DFT (r2SCAN) gives orthorhombic YMoO3 (Pnma) (start: r²SCAN) a starting DFT (r2SCAN) gap for G0W0 of 1.69 eV. derived from DFT (r2SCAN) predicts that cubic Zn2As2O7 (Fd-3m) has a starting DFT (r2SCAN) gap for G0W0 of 1.44 eV.